At the r²SCAN level, Ca3Mg2Ni13 [R-3m, rhombohedral] shows a Vzz(Mg) of 0.62 ×10²¹ V/m², an EFG asymmetry parameter η at the Mg site of 0.00, a size of the Mg NMR quadrupolar coupling CQ of 3.01 MHz and a Mg NQR frequency ν_NQR (highest line) of 0.902 MHz. At the r2SCAN+rVV10 level, Fr3GeS3 [C2/m, monoclinic] shows a Vzz(Ge) of -2.89 ×10²¹ V/m², an EFG asymmetry parameter η at the Ge site of 0.07, a size of the Ge NMR quadrupolar coupling CQ of 13.7 MHz and a Ge NQR frequency ν_NQR (highest line) of 2.28 MHz. According to r2SCAN+rVV10, FrBeCl3 [C2/m, monoclinic] has a Vzz(Fr) of -2.90 ×10²¹ V/m², an EFG asymmetry parameter η at the Fr site of 0.27, a Vzz(Be) of -0.27 ×10²¹ V/m², an EFG asymmetry parameter η at the Be site of 0.94, a size of the Be NMR quadrupolar coupling CQ of 0.339 MHz and a Be NQR frequency ν_NQR (highest line) of 0.193 MHz. At the r²SCAN level, ordered Hf1.5Zr1.5In [Pmmm, orthorhombic] shows a Vzz(In) of -0.69 ×10²¹ V/m², an EFG asymmetry parameter η at the In site of 0.95, a size of the In NMR quadrupolar coupling CQ of 13.0 MHz and an In NQR frequency ν_NQR (highest line) of 1.99 MHz. According to r2SCAN+rVV10, Li2Pb2NpO6 [P-3, trigonal] has a Vzz(O) of 5.11 ×10²¹ V/m², an EFG asymmetry parameter η at the O site of 0.22, a size of the O NMR quadrupolar coupling CQ of 3.16 MHz and an O NQR frequency ν_NQR (highest line) of 0.940 MHz. According to r²SCAN, K2MgHgF6 [Fm-3m, cubic] has a Vzz(K) of 0.00 ×10²¹ V/m², a Vzz(Mg) of 0.00 ×10²¹ V/m², a Vzz(Hg) of 0.00 ×10²¹ V/m², a Vzz(F) of 7.30 ×10²¹ V/m² and an EFG asymmetry parameter η at the F site of 0.00. At the r²SCAN level, RbCa2IO6 [Pnnm, orthorhombic] shows a Vzz(Rb) of -12.1 ×10²¹ V/m², an EFG asymmetry parameter η at the Rb site of 0.32, a size of the Rb NMR quadrupolar coupling CQ of 39.1 MHz, a Rb NQR frequency ν_NQR (highest line) of 19.9 MHz, a Vzz(Ca) of -2.41 ×10²¹ V/m² and an EFG asymmetry parameter η at the Ca site of 0.23. According to r²SCAN, Cs2KAuF6 [Fm-3m, cubic] has a Vzz(F) of 13.1 ×10²¹ V/m² and an EFG asymmetry parameter η at the F site of 0.00.